Simulation summary

With MS-PBEl, we obtain for K2TiN2 (P-3m1) (+2.4% biaxial strain in the (0001) plane, other dimensions held) a mean density of states in a window of roughly ±0.2 eV centred on E_F of 0.493 states/eV per atom.
With LAK, we obtain for PdPt3GeSi3 (R3m, no. 160) a mean density of states in a window of roughly ±0.2 eV centred on E_F of 0.163 states/eV per atom.
Calculations on Zr6CO2 (P-31m, no. 162) with mBEEF yield a mean density of states in a window of roughly ±0.2 eV centred on E_F of 0.800 states/eV per atom.
With LDA, we obtain for the (111) L12 Cu3Zn surface (film thickness 8.4 Å) a mean density of states in a window of roughly ±0.2 eV centred on E_F of 0.423 states/eV per atom.
With AM05, we obtain for SrPdS2O (Cmcm) a mean density of states in a window of roughly ±0.2 eV centred on E_F of 0.481 states/eV per atom.
With WC, we obtain for YPtP (P-6m2, no. 187) a mean density of states in a window of roughly ±0.2 eV centred on E_F of 0.391 states/eV per atom and a Fermi velocity averaged over the Fermi surface of 5.363 10⁵ m/s.
With vdW-DF-cx, we obtain for NbAlF3 (Pm-3m, no. 221) (constrained to the NbInF3 lattice) a mean density of states in a window of roughly ±0.2 eV centred on E_F of 1.321 states/eV per atom.
With r²SCAN, we obtain for alpha-Ti3Au (Pm-3m) a mean density of states in a window of roughly ±0.2 eV centred on E_F of 1.473 states/eV per atom and a Fermi velocity averaged over the Fermi surface of 1.929 10⁵ m/s.